First-principles data

compound; symmetry; method; remark; result; expt.
platinum(111)/magnesium oxide (001) (rock salt type); -; r2SCAN+rVV10; this method failed a lab check: a work of adhesion's change between two substrates; "interfacial cleavage energy 1.02 J m⁻²; work of adhesion Wad (at most 2γ_metal) 1.02 J m⁻²; θc 121 °"; Pt on MgO: work of adhesion = 1.51 J/m² ((100) face, solid metal particles, ultrahigh vacuum, GISAXS particle shape)
SrRu4B4; P42/n; DFT-r2SCAN; -; "plasma frequency 2.25 eV; root mean square (RMS) electron velocity on the Fermi surface 1.78 ×10⁵ m/s; product of electrical resistivity ρ and carrier mean free path λ 19.3 ×10⁻¹⁶ Ω m²; ωp,min 2.07 eV; maximum Drude plasma frequency 2.56 eV; resistivity × MFP along the best axis 16.1 ×10⁻¹⁶ Ω m²"; -